Calculated properties

Re/Cd₂SeTe(001) interface by r2SCAN => interface energy 1.49 J/m²
ZrSi₂/6H-SiC(0001) interface by r2SCAN => interface energy 1.69 J/m²
Sr5Si3 on Si(001), with segregated In by r2SCAN => interface energy 0.16 J/m²
ScSi on Si(111), with segregated Sn by r2SCAN => interface energy 1.04 J/m²